{"formula": "FeO6PbTe", "sg": "#163", "xc": "PET-OMat-S (machine-learned potential)", "remark": "doubtful: it relaxed to a cell whose proportions differ from the given one's by over 8%", "volume of the conventional unit cell [Å³]": 243.9, "number of atoms in the cell": 18, "volume per atom [Å³]": 13.55}
{"formula": "zinc blende GeSn", "xc": "optB88-vdW", "volume of the conventional unit cell [Å³]": 241.6, "number of atoms in the cell": 8}
{"formula": "LaMgN3Ni", "sg": "#59", "xc": "DFT-r2SCAN", "volume of the conventional unit cell (12 atoms) [Å³]": 163.4}
{"formula": "AlB2-type MgB2", "sg": "P6/mmm", "xc": "DFT-PBEsol", "volume of the conventional unit cell (3 atoms) [Å³]": 28.45}
{"formula": "Nb2O10TaV", "sg": "#8", "xc": "DFT-PBEsol", "volume of the conventional unit cell [Å³]": 368.1, "number of atoms in the cell": 28}
{"formula": "CaCH2O3Cl", "sg": "C2/m", "xc": "MACE-MPA-0 (machine-learned potential)", "volume of the conventional unit cell (Z = 4) [Å³]": 401.4}
{"formula": "CHf2N2Zr", "sg": "#156", "xc": "DFT-HSE06", "volume of the conventional unit cell [Å³]": 72.09, "number of atoms in the cell": 6}
{"formula": "GeTi3C3Sn", "sg": "Amm2", "xc": "DFT-r2SCAN", "volume of the conventional unit cell (16 atoms) [Å³]": 258.6}
{"formula": "CdHgSe4Zn2", "sg": "#160", "xc": "Stillinger-Weber (force field)", "volume of the conventional unit cell (hexagonal axes) [Å³]": 604.3, "number of formula units Z": 3}
{"formula": "ClOSb", "sg": "#12", "xc": "HSE06+D3", "volume of the conventional unit cell (Z = 4) [Å³]": 251.3}
{"formula": "CuScSiTe4", "sg": "#82", "xc": "DFT-PBEsol", "volume of the conventional unit cell [Å³]": 435.2, "number of atoms in the cell": 14}
{"formula": "H4La4S2SeTe", "sg": "#12", "xc": "SevenNet-0 (machine-learned potential)", "volume of the conventional unit cell (Z = 2) [Å³]": 471.1}